Computed values

compound  space group  theory  result
bcc Mo  -  PBE  cell volume (2 atoms) 31.62 Å³
InGaAlAs3  P3m1  PBE  cell volume 153.5 Å³; number of formula units Z 1
Hf2TaO2N3  Cmcm  HSE06  cell volume (32 atoms) 430.7 Å³
monoclinic Ba2MgO3  C2/c, #15  r2SCAN  cell volume 849.1 Å³; number of atoms in the cell 48; volume per atom 17.69 Å³
tetragonal Ga2AlAs3  I-4m2, #119  PET-OMAD-S (machine-learned potential)  cell volume 273.6 Å³; number of atoms in the cell 12
CdO  Pm-3m  r2SCAN  cell volume (Z = 1) 24.10 Å³
monoclinic ZrCoGeSi  Pm, #6  PBEsol  cell volume (8 atoms) 121.1 Å³
orthorhombic In2SnMoO8  Cmmm, #65  PBEsol  cell volume (24 atoms) 296.6 Å³
Al4TeSeS2  R3m  r²SCAN+D3(BJ)  cell volume (hexagonal axes, 24 atoms) 594.3 Å³; volume per atom 24.76 Å³
tetragonal GeSb2Se4  I-4m2, #119  PET-OMAD-S (machine-learned potential)  cell volume (14 atoms) 353.8 Å³; volume per atom 25.27 Å³
monoclinic Ag2Al2TeS3  C2, #5  PBEsol  cell volume (16 atoms) 363.8 Å³
SiS2-type BeBr2  -  optB86b-vdW  cell volume (12 atoms) 314.9 Å³